SnAg2Pd5 (I4/mmm) | DFT (r2SCAN) | energy above hull: 0.0 meV/atom | cohesive energy: 3.98 eV/atom | states at Fermi level: 0.16 per eV per atom | unenhanced Sommerfeld coefficient: 3.12 mJ/(mol K²) | density: 11.23 g/cm³ | formation energy with spin-orbit coupling: -0.293 eV/atom
In2ZnSr5 (Pbam) | DFT (r2SCAN) | energy above hull: 48 meV/atom | cohesive energy: 2.24 eV/atom | states at Fermi level: 0.23 per eV per atom | unenhanced Sommerfeld coefficient: 4.40 mJ/(mol K²) | density: 4.19 g/cm³